Simulation summary

Pb3CdTe4 (space group Pmmm), +1% biaxial strain in the (001) plane | PET-OMAD-S (machine-learned potential) | elastic strain energy 1.437 meV/atom | average in-plane stress (tensile positive) 0.709 GPa
ε-In2S3, +1% biaxial strain parallel to (10-10) | r²SCAN | elastic strain energy 1.661 meV/atom | average in-plane stress (tensile positive) 1.180 GPa
Al4CO4 (space group Cmc21), +2% uniaxial strain along [010], other dimensions held | r²SCAN | elastic strain energy 2.745 meV/atom | uniaxial normal stress (compression negative) 3.534 GPa
Na2O (space group Fd-3m), -1% biaxial strain parallel to (111) | r²SCAN | elastic strain energy 0.495 meV/atom | average in-plane stress (tensile positive) -0.192 GPa
ordered Sr0.75Ca0.25Se (space group Pm-3m), shear strain of +2.25% between the [110] and [001] directions | BLYP | elastic strain energy 1.130 meV/atom | τ 0.513 GPa
Al5As4Sb (space group I-4), +1.6% uniaxial strain along [001] | r²SCAN | elastic strain energy 1.489 meV/atom | uniaxial normal stress (compression negative) 1.263 GPa
LiCaCoH6 (space group F-43m), -1% biaxial strain parallel to (110) | r²SCAN | elastic strain energy 0.523 meV/atom | average in-plane stress (tensile positive) -0.998 GPa
TiHf2NbO8 (space group Cm), [001] axis strained by +2.4%, remaining dimensions unchanged | GGA-PBEsol | elastic strain energy 6.970 meV/atom | uniaxial normal stress (compression negative) 7.431 GPa
BaGaAlSe4 (space group P4/nbm), +1.5% biaxial strain parallel to (001) | rVV10 | elastic strain energy 2.402 meV/atom | average in-plane stress (tensile positive) 0.840 GPa
Pd6Se (space group R-3m), uniaxial strain ε = +1% along [1-100] | PET-OMat-S (machine-learned potential) | elastic strain energy 0.024 meV/atom | uniaxial normal stress (compression negative) 0.035 GPa
Cu2HgZrSe2Te2 (space group Fmm2), +1% biaxial strain in the (100) plane | DFT-LDA | elastic strain energy 1.360 meV/atom | average in-plane stress (tensile positive) 0.858 GPa
cooperite (PtS), uniaxial strain ε = -1% along [100] | BEEF-vdW | elastic strain energy 0.909 meV/atom | uniaxial normal stress (compression negative) -1.452 GPa
MoN (space group P6_3/mmc), -2.4% biaxial strain parallel to (11-20) | SevenNet-0 (machine-learned potential) | elastic strain energy 19.33 meV/atom | average in-plane stress (tensile positive) -12.46 GPa
O3-LiCrO2, uniaxial strain ε = -0.8% along [0001] | rigid-ion Morse (force field) (remark: not the ground state) | elastic strain energy 0.297 meV/atom | uniaxial normal stress (compression negative) -1.351 GPa
Sr2MgH6 (space group P-3m1), uniaxial strain ε = +1% along [11-20] | r²SCAN | elastic strain energy 0.268 meV/atom | uniaxial normal stress (compression negative) 0.897 GPa
wurtzite InN (space group P63mc), +0.75% biaxial strain in the (0001) plane | SCAN | elastic strain energy 0.956 meV/atom | average in-plane stress (tensile positive) 1.742 GPa
ordered Mg0.4Cd0.4Hg0.2Te (space group Imm2), -1.6% biaxial strain parallel to (100) | GGA-PBEsol | elastic strain energy 3.271 meV/atom | average in-plane stress (tensile positive) -0.962 GPa
TlCoCl3 (space group P6_3/mmc), -1.6% biaxial strain parallel to (10-10) | PET-OMat-S (machine-learned potential) | elastic strain energy 1.641 meV/atom | average in-plane stress (tensile positive) -0.687 GPa
SrBeSbH (space group P3m1), uniaxial strain ε = +1.5% along [0001] | r2SCAN+rVV10 | elastic strain energy 0.972 meV/atom | uniaxial normal stress (compression negative) 1.143 GPa
La4PSe3 (space group I4/mmm), +2.25% biaxial strain in the (001) plane, other dimensions held | PET-MAD-S 1.6 (machine-learned potential) | elastic strain energy 15.97 meV/atom | average in-plane stress (tensile positive) 3.806 GPa
ordered Cd0.6Zn0.4S0.2Te0.8 (space group Cm), -3.6% biaxial strain parallel to (010) | GGA-PBEsol | elastic strain energy 19.61 meV/atom | average in-plane stress (tensile positive) -2.946 GPa
Mg4Zn3O7 (space group I4/mmm), -1.5% biaxial strain parallel to (001) | PET-OMat-S (machine-learned potential) | elastic strain energy 3.639 meV/atom | average in-plane stress (tensile positive) -4.102 GPa
Ir5Al4Ge (space group P4/mmm), uniaxial strain ε = -2% along [110] | HSE (remark: doubtful) | elastic strain energy 5.259 meV/atom
LiNbO3-type ZnSnO3 (space group R3c), +3% uniaxial strain along [1-100] | r²SCAN | elastic strain energy 7.256 meV/atom | uniaxial normal stress (compression negative) 6.845 GPa
L12 Pd3Sn (space group Pm-3m), -2% biaxial strain parallel to (001) | HSE | elastic strain energy 7.091 meV/atom | average in-plane stress (tensile positive) -4.934 GPa
stannite Cu2CdGeSe4 (space group I-42m), -3.6% biaxial strain in the (001) plane | GGA-PBEsol | elastic strain energy 13.68 meV/atom | average in-plane stress (tensile positive) -2.770 GPa
CsYIn2I4Br2 (space group P1), uniaxial strain ε = -1% along [001] | PET-OMat-S (machine-learned potential) | elastic strain energy 0.115 meV/atom | uniaxial normal stress (compression negative) -0.069 GPa
ordered Ge0.75Si0.25 (space group R3m), biaxially strained by +2% in the (0001) plane, cell otherwise fixed | AM05 | elastic strain energy 9.913 meV/atom | average in-plane stress (tensile positive) 3.387 GPa
GeSi3 (space group P-4m2), -0.75% biaxial strain in the (001) plane | GGA-PBEsol | elastic strain energy 1.213 meV/atom | average in-plane stress (tensile positive) -1.232 GPa
Cd2ZnSSe2 (space group Cmc21), -1.2% uniaxial strain along [100] | Stillinger-Weber (force field) | elastic strain energy 1.004 meV/atom | uniaxial normal stress (compression negative) -1.116 GPa
Sn7Se2Te5 (space group C2/m), shear strain of +1.5% between the [100] and [010] directions | r²SCAN | elastic strain energy 1.084 meV/atom | τ 0.761 GPa
CaCdZn2S4 (space group Amm2), [100] axis strained by +1.5%, remaining dimensions unchanged | PET-MAD-S 1.6 (machine-learned potential) | elastic strain energy 1.520 meV/atom | uniaxial normal stress (compression negative) 1.367 GPa